Computed values

cubic lanthanum arsenide La4As3 (I-43d) | r2SCAN | K0: 65 GPa